First-principles data

Crystal; Method; Remark; Result
Si-Se-As glass (36 at.% Se and 28 at.% As, balance Si); r2SCAN+rVV10; a learned potential made the glass; "harmonic heat capacity (500 K) 0.401 J/(g K); harmonic heat capacity (600 K) 0.406 J/(g K)"
Si20.5Al18.1O47.9N13.5 glass; r2SCAN+rVV10; a learned potential made the glass; "harmonic heat capacity (100 K) 0.227 J/(g K); harmonic heat capacity (150 K) 0.389 J/(g K); harmonic heat capacity (200 K) 0.531 J/(g K); harmonic heat capacity (250 K) 0.650 J/(g K); harmonic heat capacity (300 K) 0.749 J/(g K); harmonic heat capacity (400 K) 0.893 J/(g K)"
glassy Fe-Ni-Ta (27 at.% Ni and 16 at.% Ta, balance Fe); r²SCAN; "a learned potential made the glass; some cells are partly ordered"; "harmonic heat capacity (100 K) 0.190 J/(g K); harmonic heat capacity (150 K) 0.249 J/(g K); harmonic heat capacity (200 K) 0.278 J/(g K); harmonic heat capacity (250 K) 0.294 J/(g K); harmonic heat capacity (300 K) 0.303 J/(g K); harmonic heat capacity (400 K) 0.312 J/(g K)"
C:H glass (34 at.% H, 1.743 g/cc); r2SCAN+rVV10; a learned potential made the glass; "harmonic heat capacity (500 K) 1.59 J/(g K); harmonic heat capacity (600 K) 1.82 J/(g K)"
silicon lanthanum zirconium oxide glass (Si0.54La0.4Zr0.06O1.8); r2SCAN+rVV10; a learned potential made the glass; "harmonic heat capacity (500 K) 0.562 J/(g K); harmonic heat capacity (600 K) 0.588 J/(g K)"
zinc magnesium indium gallium oxide glass (Zn0.48Mg0.3In0.12Ga0.1O1.11); r2SCAN+rVV10; a learned potential made the glass; "harmonic heat capacity (500 K) 0.618 J/(g K); harmonic heat capacity (600 K) 0.636 J/(g K)"
amorphous Hf57Ti24Al11Si8 oxide; r2SCAN+rVV10; a learned potential made the glass; "harmonic heat capacity (500 K) 0.429 J/(g K); harmonic heat capacity (600 K) 0.446 J/(g K)"
amorphous B69Si23Ca8 oxide; r2SCAN+rVV10; a learned potential made the glass; "harmonic heat capacity (100 K) 0.318 J/(g K); harmonic heat capacity (150 K) 0.469 J/(g K); harmonic heat capacity (200 K) 0.602 J/(g K); harmonic heat capacity (250 K) 0.720 J/(g K); harmonic heat capacity (300 K) 0.823 J/(g K); harmonic heat capacity (400 K) 0.989 J/(g K)"